Cs1 Cu1 S1 [Cmcm]; r2SCAN+rVV10 shifted to the HSE06 gap; refractive index at long wavelengths 2.01; electronic permittivity 4.03; refractive index at 589 nm 2.16; birefringence at long wavelengths 0.358; birefringence at 589 nm 0.587; onset of direct absorption at 1 per μm 2.62 eV
CuMn2(AsO4)2 [P-1]; r2SCAN+U shifted to the HSE06 gap; refractive index at long wavelengths 1.86; electronic permittivity 3.48; refractive index at 589 nm 1.94; birefringence at long wavelengths 0.168; birefringence at 589 nm 0.250; Abbe number 8.6
KPb2LaBr8 [P2/m]; r2SCAN shifted to the HSE06 gap with spin–orbit coupling; refractive index at long wavelengths 1.99; electronic permittivity 3.98; refractive index at 589 nm 2.09; birefringence at long wavelengths 0.062; birefringence at 589 nm 0.071; Abbe number 14
C18H12O4S4 [P-1]; r2SCAN+rVV10 shifted to the HSE06 gap; refractive index at long wavelengths 1.97; electronic permittivity 3.89; refractive index at 589 nm 2.09; birefringence at long wavelengths 0.507; birefringence at 589 nm 0.668; Abbe number 8.9
Bi1 Ca1 Cr1 O5 [P2_1/c]; r2SCAN+U shifted to the HSE06 gap; refractive index at long wavelengths 2.07; electronic permittivity 4.30; refractive index at 589 nm 2.34; birefringence at long wavelengths 0.194; birefringence at 589 nm 0.521; onset of direct absorption at 1 per μm 2.29 eV
Rb2ZnBr4 [P21/c]; r2SCAN+rVV10 shifted to the HSE06 gap; refractive index at long wavelengths 1.72; electronic permittivity 2.96; refractive index at 589 nm 1.75; birefringence at long wavelengths 0.016; birefringence at 589 nm 0.017; Abbe number 35
Ba1 Cs1 Mn1 S4 [P2_1/m]; r2SCAN+rVV10 shifted to the HSE06 gap; refractive index at long wavelengths 2.52; electronic permittivity 6.36; refractive index at 589 nm 2.36; birefringence at long wavelengths 0.260; birefringence at 589 nm 0.117; onset of direct absorption at 1 per μm 1.38 eV
At1 Cl2 Cs1 [R-3m]; r2SCAN shifted to the HSE06 gap with spin–orbit coupling; refractive index at long wavelengths 1.91; electronic permittivity 3.64; refractive index at 589 nm 1.98; birefringence at long wavelengths 0.481; birefringence at 589 nm 0.564; Abbe number 16
Co1 Cr1 Li2 S4 [C2/m]; r2SCAN shifted to the HSE06 gap; refractive index at long wavelengths 2.93; electronic permittivity 8.57; refractive index at 589 nm 3.67; birefringence at long wavelengths 0.338; birefringence at 589 nm 0.691; onset of direct absorption at 1 per μm 2.09 eV
Hf1 Mg1 Se3 [Cmc2_1]; r2SCAN+rVV10 shifted to the HSE06 gap; refractive index at long wavelengths 2.72; electronic permittivity 7.39; refractive index at 589 nm 3.08; birefringence at long wavelengths 0.219; birefringence at 589 nm 0.410; onset of direct absorption at 1 per μm 2.23 eV
Cs3 F7 Rh1 [P4/mbm]; r2SCAN shifted to the HSE06 gap; refractive index at long wavelengths 1.60; electronic permittivity 2.55; refractive index at 589 nm 1.62; birefringence at long wavelengths 0.001; birefringence at 589 nm 0.001; onset of direct absorption at 1 per μm 4.84 eV
Al1 O3 Sc1 [R-3]; r2SCAN shifted to the HSE06 gap; refractive index at long wavelengths 1.88; electronic permittivity 3.55; refractive index at 589 nm 1.91; birefringence at long wavelengths 0.040; birefringence at 589 nm 0.042; Abbe number 51
Ge1 Mg6 Sn2 [P-3m1]; r2SCAN shifted to the HSE06 gap; refractive index at long wavelengths 3.86; electronic permittivity 14.9; refractive index at 589 nm 5.37; birefringence at long wavelengths 0.017; birefringence at 589 nm 0.237; onset of direct absorption at 1 per μm 1.36 eV
Ag1 Bi1 F6 Rb2 [P2_1/c]; r2SCAN shifted to the HSE06 gap with spin–orbit coupling; refractive index at long wavelengths 1.63; electronic permittivity 2.65; refractive index at 589 nm 1.66; birefringence at long wavelengths 0.003; birefringence at 589 nm 0.003; Abbe number 26
O8 Pu1 Rh1 Sc2 [Cmmm]; r2SCAN shifted to the HSE06 gap; refractive index at long wavelengths 2.60; electronic permittivity 6.76; refractive index at 589 nm 3.05; birefringence at long wavelengths 0.561; birefringence at 589 nm 1.101; onset of direct absorption at 1 per μm 1.94 eV
C10H14AgNO6S [P21]; r2SCAN+rVV10 shifted to the HSE06 gap; refractive index at long wavelengths 1.83; electronic permittivity 3.36; refractive index at 589 nm 1.92; birefringence at long wavelengths 0.167; birefringence at 589 nm 0.216; Abbe number 11